Simulation summary

Rb3OsS4 in I4/mmm by HSE06 hybrid DFT (remark: doubtful: it includes the strain energy of another functional's geometry) => formation energy -0.5 eV atom⁻¹